Computed values

formula, symmetry, theory, remark, result
Y2Ga6Al, P-3m1, r2SCAN, "metallic, and in good metals electrons carry most of the heat", electronic contribution to the thermal conductivity at room temperature (Wiedemann–Franz law) 33 W m-1 K-1; K/G 2.41; longitudinal sound velocity 4.55 km s⁻¹; transverse wave speed c_T 2.35 km s⁻¹; Debye velocity 2.64 km s⁻¹; Debye temperature 295 K; minimum lattice thermal conductivity 0.73 W m-1 K-1
CsCdSb, "P6_3/mmc, No. 194", r2SCAN, -, softest optical mode frequency at q = 0 (negative if unstable) 31.68 1/cm